With r2SCAN+rVV10, we obtain for the (111) surface of ReTeSe in F-43m (remark: may be polar) a surface energy of 1.01 J/m2.
Calculations on V5Ga4 in P63/mcm with r2SCAN yield a T_CW of -1780 K.